- Sr₂Pd₁₂Cu₅ in #166: DFT-r2SCAN energy above hull 37 meV/atom, cohesive energy 4.06 eV/atom, states at Fermi level 0.65 per eV per atom, unenhanced Sommerfeld coefficient 29.3 mJ/(mol K²), density 9.49 g/cm³